1. K2Mg3SiP4 (Ibam), temperature: 900, bands: hse06, carriers: holes, doping: 19: strained cells' levels (r2SCAN, without spin-orbit coupling) hole deformation potential 2.0 eV